Calculated properties

C₁₆H₁₄CdN₆ [P2₁/c, monoclinic] by r2SCAN+rVV10 -> conduction-band effective mass along c 3.6 mₑ, electron effective mass along [010] 8.0 mₑ
K₂Mg₅In₃ [I4/mmm, tetragonal] by r2SCAN -> D(E_F) 0.31 per eV per atom